Calculated properties

compound	space group	case	functional	remark	result	experimental value
SnAl2S4	Cccm, no. 66	n-type conduction	r²SCAN + SOC	-	S at carrier concentration 1e+18 cm⁻³ and T = 900 K -680 μV K⁻¹; S at carrier concentration 1e+19 cm⁻³ and T = 900 K -482 μV K⁻¹; S at carrier concentration 1e+20 cm⁻³ and T = 900 K -291 μV K⁻¹; S at carrier concentration 1e+21 cm⁻³ and T = 900 K -140 μV K⁻¹	-
Ir2ZrMg	P4/mmm, no. 123	-	r²SCAN	-	bare Drude plasma energy 3.38 eV; smallest principal Drude plasma energy ħω_p 3.04 eV; first (lowest) plasmon energy 15.30 eV; LSPR quality factor −ε′/ε″ (λ = 633 nm) 0.02; fraction of incident sunlight absorbed by an opaque specimen 42 %; daylight transmittance of a 10 nm film 20 %	-
rhombohedral Ca3SiO5	R3m	Al on Si's site, site 3a at 0 0 0.66	HSE06	further charges may be stable; The perfect crystal gains by a distortion that a defect or a carrier set off in another calculation, so it is probably unstable at 0 K, and these numbers are for the undistorted form	(0/1-) CTL above the VBM 0.89 eV; (0/1-) CTL below the CBM 3.94 eV	-
Fm-3m Au(100) on Fm-3m NaCl(100)	-	-	r²SCAN+rVV10	this method failed a lab check: work of separation	work of separation per unit area 0.432 J/m^2	-
PtK2C2	P-3m1, no. 164	300 K	r²SCAN	-	κ_ph 8.4 W/mK; k_L (no isotope scattering) 8.5 W/mK; lattice thermal conductivity at a crystallite size of 100 nm 6.3 W/mK; thermal diffusivity due to phonons 5.9 mm²/s; volumetric specific heat at constant volume 1.44 MJ/(m³ K); heat-capacity-weighted anharmonic phonon linewidth as a percentage of frequency 2.4	-
ZrBa2S4	I4/mmm, no. 139	-	rVV10	-	formation enthalpy -2.03 eV per atom	-
CoMg14Ca	P-6m2, no. 187	-	r²SCAN	-	volume per atom 22.7 A^3/atom	-
CaNpP2O8	C2, no. 5	-	r²SCAN	-	effective mass of electrons 27.00 m₀	-
Li3NbO4	I-43m	neutral Li vacancy, Li-rich	r²SCAN	-	ΔE_f 5.39 eV	-
C10H12N2	Cc	at 0.5 GPa	HSE06+D3(BJ)	-	calculated band gap E_g 3.85 eV	-
BaSrGa4O8	P-31m	-	r²SCAN shifted to the HSE06 gap	-	ordinary index n_o at 589 nm (E ⊥ c) 1.80; refractive index for 589 nm light polarised parallel to the c-axis 1.78	-
Ag2MgGeS4	Pmn21	-	r²SCAN	-	calculated smallest direct gap 1.53 eV	-
MgGeO3	R32, no. 155	-	r²SCAN	-	isotropic shear modulus μ (Hill approximation) 112.2 GPa; Young's modulus E in the Hill approximation 282.9 GPa; single-crystal elastic constant C11 346.1 GPa; single-crystal elastic constant C12 135.3 GPa; single-crystal elastic constant C13 105.2 GPa	-
CsZn2(BO3)Cl2	R32	-	r²SCAN	-	constant-volume specific heat capacity at 298 K 0.442 J/g·K	-
Zn4AgNi3	R-3m, no. 166	-	r²SCAN	-	optical absorption per unit volume of a small spherical particle in water between 400 and 700 nm 23 μm²/μm³; optical absorption per unit volume of a small spherical particle in water between 700 and 1350 nm 5.7 μm²/μm³	-
tetragonal Si3Ge(110) [diamond structure (100)]/tetragonal BaO2(001)	-	-	r²SCAN+rVV10 with HSE06 band edges	-	valence band offset of Si3Ge with respect to BaO2 0.76 eV; conduction band offset of Si3Ge with respect to BaO2 -2.27 eV	-
CoCs2Cl4	Pnma, no. 62	-	r²SCAN+U+rVV10	-	pressure derivative of the band gap -50.8 meV/GPa; calculated slope of E_g versus the natural logarithm of volume 0.82 eV; calculated a_V (lowest direct gap) 1.01 eV; normalized volume derivative of the magnetic moment, (V/M)(dM/dV) 0.01; incompressibility K 16.2 GPa	bulk modulus = 17 GPa
Zn2Hg2BeSe5	I-4m2, no. 119	-	MACE-MPA-0 (machine-learned potential)	-	lowest q = 0 optical phonon frequency ν_opt (minus sign if imaginary) 24.30 cm-1	-
C5H3NO5	C2/c, no. 15	-	r²SCAN+rVV10 shifted to the HSE06 gap	-	refractive index in the long-wavelength limit 1.83; ε_∞ 3.34; index of refraction n for 589 nm light 1.94; birefringence Δn at long wavelengths 0.313; Δn at 589 nm 0.413; Abbe no. 8.0	-
Y2Au3Al5	Ibam	-	r²SCAN	-	bulk modulus K 107 GPa	-
rutile HfO2	P42/mnm	-	PBEsol	-	lowest q = 0 optical phonon frequency ν_opt (minus sign if imaginary) 96.33 cm-1; Tr(κ_L)/3 at 300 K 24.61 W/mK; κ_ph(300 K) perpendicular to the c axis 20.96 W/mK; c-axis lattice thermal conductivity at 300 K 31.90 W/mK; mean phonon thermal conductivity κ_ph at 300 K, excluding phonon-isotope scattering 24.74 W/mK	HfO2 (monoclinic, P21/c): thermal conductivity = 1.67 W/(m K) (311 K), thermal conductivity = 1.14 W/(m K); HfO2 (phase not stated): thermal conductivity = 1.67 W/(m K) (311 K)
BiGeTe3	C2/m, no. 12	n-type conduction	r²SCAN + SOC	The undoped crystal's own electrons and holes change the coefficient by 10 μV/K or more up to 10²⁰ per cm³ at 300 K, up to 10²⁰ at 600 K and up to 10²⁰ at 900 K, and the second set's often at heavier doping and lower temperature too. Those values hang on the overlap, and on giving electrons and holes the same relaxation time. r2SCAN can close a real gap. HSE06 gives these bands no gap	peak thermoelectric power factor per relaxation time at 600 K 24 ×10¹⁰ W/(m K² s); peak thermoelectric power factor per relaxation time at 900 K 28 ×10¹⁰ W/(m K² s)	-
ordered Ag2In0.5Ga0.5	Amm2, no. 38	superlattice with a 1 + 1 repeat	HSE06	-	DOS near E_F (about ±0.4 eV) 0.245 states/eV per atom	-
PbNa2I4	Cmmm, no. 65	Pb vacancy	r²SCAN+rVV10 with HSE06 band edges	-	no-phonon line energy for electron trapping by the defect in charge state -1 2.23 eV; relaxation energy for electron capture in charge state -1 1.21 eV; avg. phonon energy (e⁻ capture at q = -1) 12 meV; lower bound on the electron–phonon coupling strength (Huang–Rhys S) for electron capture at defect charge -1 102.4; classical energy barrier to non-radiative electron capture by the defect in charge state -1 0.21 eV; emission peak energy for radiative electron capture in charge state -1 1.02 eV	-